r2SCAN+rVV10 predicts that tetragonal Ta₂W (space group No. 139) has an E_f of -0.08 eV atom⁻¹.